compound & space group & theory & result \\
\hline
ramsdellite titanium dioxide & - & r2SCAN+SOC & valence spin splitting 0.00 meV; valence spin splitting coefficient α 0.00 eV Å; conduction spin splitting 0.00 meV; conduction spin splitting coefficient α 0.00 eV Å \\
Ca3BiP & C2/c & r2SCAN+SOC & valence spin splitting 0.00 meV; valence spin splitting coefficient α 0.00 eV Å; conduction spin splitting 0.00 meV; conduction spin splitting coefficient α 0.00 eV Å \\
Li$_4$Sn$_3$S$_8$ & R$\bar{3}$m, no. 166 & r2SCAN+SOC & valence spin splitting 0.00 meV; valence spin splitting coefficient α 0.00 eV Å; conduction spin splitting 0.00 meV; conduction spin splitting coefficient α 0.00 eV Å \\
ordered CsGa$_{0.5}$Al$_{0.5}$Se$_2$ & C2, no. 5 & r2SCAN+SOC & valence spin splitting 0.00 meV; conduction spin splitting 0.00 meV \\
SrPb$_2$O$_2$Br$_2$ & C2/m, no. 12 & r2SCAN+SOC & valence spin splitting 0.00 meV; valence spin splitting coefficient α 0.00 eV Å; conduction spin splitting 0.00 meV; conduction spin splitting coefficient α 0.00 eV Å \\
RbNaThCl$_6$ & P$\bar{3}$1c, no. 163 & r2SCAN+SOC & valence spin splitting 0.00 meV; valence spin splitting coefficient α 0.00 eV Å; conduction spin splitting 0.00 meV; conduction spin splitting coefficient α 0.00 eV Å \\
C$_{12}$H$_{20}$N$_2$O$_2$S & P2$_1$, no. 4 & r2SCAN+SOC & valence spin splitting 9 meV; conduction spin splitting 0.00 meV \\
Rb$_2$Zn$_3$(P$_2$O$_7$)$_2$ & P2$_1$, no. 4 & r2SCAN+SOC & valence spin splitting 1 meV; conduction spin splitting 0.00 meV \\
LiScNiPb & F$\bar{4}$3m, no. 216 & r2SCAN+SOC & valence spin splitting 21 meV; conduction spin splitting 14 meV; conduction spin splitting coefficient α 0.25 eV Å \\
C4H10N8O8 & P21/c & r2SCAN+SOC & valence spin splitting 0.00 meV; valence spin splitting coefficient α 0.00 eV Å; conduction spin splitting 0.00 meV; conduction spin splitting coefficient α 0.00 eV Å \\
Li5CuO2S & P4/mmm & r2SCAN+SOC & valence spin splitting 0.00 meV; valence spin splitting coefficient α 0.00 eV Å; conduction spin splitting 0.00 meV; conduction spin splitting coefficient α 0.00 eV Å \\
K$_3$Al$_2$(PO$_4$)$_3$ & Pna2$_1$, no. 33 & r2SCAN+SOC & valence spin splitting 0.00 meV; conduction spin splitting 0.00 meV \\
C6H14ClNO5 & P21 & r2SCAN+SOC & valence spin splitting 2 meV; conduction spin splitting 0.00 meV \\
C$_5$H$_3$NOS & P2$_1$/c, no. 14 & r2SCAN+SOC & valence spin splitting 0.00 meV; valence spin splitting coefficient α 0.00 eV Å; conduction spin splitting 0.00 meV; conduction spin splitting coefficient α 0.00 eV Å \\
Cs$_3$(HPO$_4$)(H$_2$PO$_4$) & Cm, no. 8 & r2SCAN+SOC & valence spin splitting 0.00 meV; conduction spin splitting 0.00 meV \\
WSb2O6 & P-1 & r2SCAN+SOC & valence spin splitting 0.00 meV; valence spin splitting coefficient α 0.00 eV Å; conduction spin splitting 0.00 meV; conduction spin splitting coefficient α 0.00 eV Å \\
Y2CBr2 & P-3m1 & r2SCAN+SOC & valence spin splitting 0.00 meV; valence spin splitting coefficient α 0.00 eV Å; conduction spin splitting 0.00 meV; conduction spin splitting coefficient α 0.00 eV Å \\
C$_3$H$_2$N$_6$O$_2$ & P2$_1$2$_1$2$_1$, no. 19 & r2SCAN+SOC & valence spin splitting 1 meV; conduction spin splitting 0.00 meV \\
SbI5Cl6 & P-1 & r2SCAN+SOC & valence spin splitting 0.00 meV; valence spin splitting coefficient α 0.00 eV Å; conduction spin splitting 0.00 meV; conduction spin splitting coefficient α 0.00 eV Å \\
C$_{20}$H$_{13}$ClS & P$\bar{1}$, no. 2 & r2SCAN+SOC & valence spin splitting 0.00 meV; valence spin splitting coefficient α 0.00 eV Å; conduction spin splitting 0.00 meV; conduction spin splitting coefficient α 0.00 eV Å \\
CH$_6$N$_6$O & P2$_1$/c, no. 14 & r2SCAN+SOC & valence spin splitting 0.00 meV; valence spin splitting coefficient α 0.00 eV Å; conduction spin splitting 0.00 meV; conduction spin splitting coefficient α 0.00 eV Å \\
ZnSn$_2$O$_2$(PO$_4$)$_2$ & Fdd2, no. 43 & r2SCAN+SOC & valence spin splitting 1 meV; conduction spin splitting 0.00 meV \\
BaLa$_7$Mg$_5$Nb$_3$O$_{24}$ & Cm, no. 8 & r2SCAN+SOC & valence spin splitting 0.00 meV; conduction spin splitting 0.00 meV \\
Rb$_4$Cd$_2$PbGe & Amm2, no. 38 & r2SCAN+SOC & valence spin splitting 13 meV; valence spin splitting coefficient α 0.29 eV Å; conduction spin splitting 15 meV; conduction spin splitting coefficient α 0.39 eV Å \\